## Mo4PdP5 (P63/mmc)
a learned potential, Reuss's bound at 300 K, on a structure that the potential relaxed and DFT didn't results
MLIP-predicted bulk modulus (Reuss average) at 300 K: 203.9 GPa